Simulation summary

Within r2SCAN+rVV10, C13H12FNO4 in P-1 is found to have an electron effective mass along [10−1] of 1.7 m_0.

a Rh(100)/LuMg(100) stack was studied in r2SCAN+rVV10, where its ideal work of separation equals 5.06 J m⁻², its shortest interfacial contact distance equals 2.71 angstrom and its junction contact potential equals 1.96 eV.

Be15SiB2C6 in Imm2 was studied in r²SCAN, where its bulk modulus B0 equals 192 GPa.

K3BiF7 in Cm was studied in r²SCAN (remark: has imaginary modes; without LO-TO splitting), where its highest optical phonon frequency at Γ equals 444 cm⁻¹.

Within r²SCAN, La5CoZn2 in Pbam is found to have a zz component of the Co electric-field-gradient tensor in its principal axis system of 16.0 ×10²¹ V/m², a cobalt electric field gradient (EFG) asymmetry parameter of 0.14, an absolute value of eQV_zz/h at the cobalt nucleus of 163 MHz, a highest Co NQR frequency of 34.8 MHz, a zz component of the Zn electric-field-gradient tensor in its principal axis system of 3.76 ×10²¹ V/m² and a zinc electric field gradient (EFG) asymmetry parameter of 0.09.

Within r²SCAN, CaLaY in P4/nmm is found to have a ΔEf of 0.04 eV per atom.

ordered Hf0.2Zr0.8N in I4/mmm (biaxially strained by +2.4% in the (001) plane) was studied in LAK, where its near-Fermi-level density of states (DOS, window half-width ≈ 0.2 eV) equals 0.335 states/eV per atom.

Within r²SCAN, YMg8Zn4 in I4/mmm is found to have a free-carrier plasma energy without interband screening of 4.79 eV, a minimum Drude plasma frequency over polarization directions of 4.14 eV, a lowest bulk plasmon energy of 11.82 eV, a plasmonic figure of merit −ε′/ε″ at 633 nm of 0.80, an αs (opaque sample) of 25 % and a daylight transmission at 10 nm thickness of 15 %.

Within r²SCAN, VPdPt in Cmcm is found to have a single-crystal elastic constant C11 of 381 GPa, a single-crystal elastic constant C12 of 127 GPa, a single-crystal elastic constant C13 of 115 GPa, a single-crystal elastic constant C22 of 318 GPa, a single-crystal elastic constant C23 of 152 GPa and a single-crystal elastic constant C33 of 353 GPa.

W2AlSi in P4mm was studied in r²SCAN, where its ΔEf equals -0.16 eV per atom.

Within MS0, a (101) film of LaRu2Sb2 (about 8 Å thick (on the ordered crystal's own axes), with As for the outermost Sb) (remark: doubtful) is found to have a workfunction of 4.51 eV.

CuNi3O6 in Cmmm was studied in r²SCAN, where its mass density equals 6.13 g/cm3, its energy relative to the most stable decomposition products equals 37 meV per atom, its E_coh equals 4.42 eV per atom and its DOS at the Fermi level equals 0.16 per eV per atom.

MoH3F3 in R3m (at p = 12 GPa) was studied in LDA, where its hole effective mass (harmonic mean over directions) equals 1.438 m_0.

tau-boride Zr2Co21B6 was studied in r²SCAN, where its mass density equals 8.42 g/cm3.

Zn2GaPN4 in I-4 was studied in r²SCAN, where its root mean square atomic displacement (Zn, ∥ c, 298 K) equals 0.072 angstrom, its rms thermal displacement of Zn atoms normal to the c axis at 298 K equals 0.067 angstrom, its root mean square atomic displacement (Ga, ∥ c, 298 K) equals 0.058 angstrom, its rms thermal displacement of Ga atoms normal to the c axis at 298 K equals 0.058 angstrom, its root mean square atomic displacement (P, ∥ c, 298 K) equals 0.052 angstrom and its rms thermal displacement of P atoms normal to the c axis at 298 K equals 0.051 angstrom.

Ag8Pb in I4/mmm was studied in r2SCAN+rVV10, where its cell volume per atom equals 18.1 Å3/atom.

Within r²SCAN, LiErF4 in I41/a is found to have a number of electrons in occupied 5d states per Er atom of 1.0, a centroid of the occupied Er 5d PDOS (E_VBM = 0) of -2.14 eV, a number of electrons in occupied 2p states per F atom of 5.6 and a centroid of the occupied F 2p PDOS (E_VBM = 0) of -1.23 eV.

Within r2SCAN and r2SCAN+rVV10, BiGaTe in Cm (remark: signs depend on the cell's orientation) is found to have a linear electro-optic coefficient r11 of 5.38 pm/V, a linear electro-optic coefficient r31 of 2.26 pm/V, a linear electro-optic coefficient r13 of 1.82 pm/V, a linear electro-optic coefficient r62 of -1.63 pm/V, a linear electro-optic coefficient r51 of 1.38 pm/V and a linear electro-optic coefficient r23 of 1.35 pm/V.

CaCu3Sn2 in C2/m was studied in r²SCAN, where its imaginary part of the interband dielectric function at 3 eV equals 12 and its imaginary part of the interband dielectric function at 5 eV equals 5.6.

NaAgGaBO4 in I-4 was studied in PBEsol, where its bulk modulus B0 equals 127 GPa.

Within r²SCAN, Nb2VFe in P4/mmm is found to have an absorption cross section per particle volume (C_abs/V) for a small sphere immersed in water, 400 to 700 nm of 11 μm²/μm³ and an absorption cross section per particle volume (C_abs/V) for a small sphere immersed in water, 700 to 1350 nm of 3.6 μm²/μm³.

Holes in AlNbO4 in P2/c was studied in HSE06 + spin-orbit coupling, where its S at carrier concentration 1e+18 cm⁻³ and T = 900 K equals 844 μV K⁻¹, its S at carrier concentration 1e+19 cm⁻³ and T = 900 K equals 646 μV K⁻¹, its S at carrier concentration 1e+20 cm⁻³ and T = 900 K equals 448 μV K⁻¹ and its S at carrier concentration 1e+21 cm⁻³ and T = 900 K equals 254 μV K⁻¹.

HfGe2O6 (100) in C2/c (top layer O, then Ge, O and O) was studied in r²SCAN, where its surface energy γ equals 0.95 J m⁻².

La4IrAu2 in C2/m was studied in r²SCAN (remark: metallic, and in good metals electrons carry most of the heat), where its Pugh ratio (K/G) equals 3.20, its longitudinal speed of sound equals 2.73 km s⁻¹, its shear-wave speed cs equals 1.28 km s⁻¹, its mean acoustic wave velocity equals 1.44 km s⁻¹, its characteristic Debye temperature Θ equals 137 K and its minimum lattice contribution to the thermal conductivity equals 0.30 W m-1 K-1.